DFT results

| Crystal | Symmetry | Theory | Result |
|---|---|---|---|
| Ba2ErCl7 | P21/c | r2SCAN+rVV10 | unit cell volume (40 atoms) 1090 Å³ |
| InGa2N2As | P3m1 | HSE06 | unit cell volume (Z = 1) 97.27 Å³; volume per atom 16.21 Å³ |
| AgZn₂InS₄ | Pmn2₁ | r2SCAN | unit cell volume 351.0 Å³; number of atoms in the cell 16 |
| LaGeO2(PO4) | P21 | r2SCAN+rVV10 | unit cell volume 232.0 Å³; number of formula units Z 2; volume per atom 12.89 Å³ |